- orthorhombic ZnBa2S3 (space group Pnma): r2SCAN+rVV10 and r2SCAN Fröhlich α (electrons) 1.90, electron polaron binding energy Ep 63 meV, electron-polaron mass m_pol 0.85 m_e, Fröhlich electron-phonon coupling parameter for holes 2.65, binding energy E_pol of a hole polaron 89 meV, h⁺ polaron eff. mass 2.3 m_e
- ScGaAl2O6 (space group C2/c): DFT-r2SCAN Fröhlich α (electrons) 1.83, electron polaron binding energy Ep 150 meV, electron-polaron mass m_pol 0.67 m_e, Fröhlich electron-phonon coupling parameter for holes 4.66, binding energy E_pol of a hole polaron 403 meV, mean LO phonon frequency ωLO 80 meV
- trigonal V2Mg4O9 (space group P-3c1): DFT-r2SCAN Fröhlich α (electrons) 5.12, mean LO phonon frequency ωLO 84 meV
- orthorhombic Er2BaSe4 (space group Pnma): r2SCAN+rVV10 and r2SCAN Fröhlich α (electrons) 1.49, electron polaron binding energy Ep 37 meV, electron-polaron mass m_pol 0.60 m_e, Fröhlich electron-phonon coupling parameter for holes 2.00, binding energy E_pol of a hole polaron 51 meV, h⁺ polaron eff. mass 1.2 m_e
- orthorhombic BT2 (BaTi2O5) (space group Pnma): DFT-r2SCAN Fröhlich α (electrons) 3.93, electron polaron binding energy Ep 286 meV, electron-polaron mass m_pol 6.0 m_e, mean LO phonon frequency ωLO 71 meV
- hexagonal trilithium antimonide (space group P63/mmc): DFT-r2SCAN Fröhlich α (electrons) 0.559, electron polaron binding energy Ep 20 meV, electron-polaron mass m_pol 0.33 m_e, Fröhlich electron-phonon coupling parameter for holes 0.892, binding energy E_pol of a hole polaron 32 meV, h⁺ polaron eff. mass 1.0 m_e
- monoclinic W2Sr3O9 (space group C2/c): DFT-r2SCAN Fröhlich α (electrons) 3.72, electron polaron binding energy Ep 227 meV, electron-polaron mass m_pol 2.9 m_e, Fröhlich electron-phonon coupling parameter for holes 6.64, mean LO phonon frequency ωLO 58 meV
- monoclinic Al4CdO7 (space group C2/c): DFT-r2SCAN Fröhlich α (electrons) 2.49, electron polaron binding energy Ep 150 meV, electron-polaron mass m_pol 0.69 m_e, Fröhlich electron-phonon coupling parameter for holes 7.42, mean LO phonon frequency ωLO 58 meV
- scheelite-type ScVO4 (space group I41/a): DFT-r2SCAN Fröhlich α (electrons) 3.88, electron polaron binding energy Ep 319 meV, Fröhlich electron-phonon coupling parameter for holes 3.21, binding energy E_pol of a hole polaron 260 meV
- orthorhombic arsenic dioxide (AsO2) (space group Pnma): r2SCAN+rVV10 and r2SCAN Fröhlich α (electrons) 2.87, electron polaron binding energy Ep 171 meV, electron-polaron mass m_pol 2.0 m_e, Fröhlich electron-phonon coupling parameter for holes 6.92, mean LO phonon frequency ωLO 57 meV
- delafossite silver indium oxide: DFT-r2SCAN Fröhlich α (electrons) 0.657, electron polaron binding energy Ep 42 meV, electron-polaron mass m_pol 0.36 m_e, Fröhlich electron-phonon coupling parameter for holes 1.61, binding energy E_pol of a hole polaron 104 meV
- thortveitite-type thulium pyrosilicate: DFT-r2SCAN Fröhlich α (electrons) 2.13, electron polaron binding energy Ep 156 meV, electron-polaron mass m_pol 0.75 m_e, mean LO phonon frequency ωLO 71 meV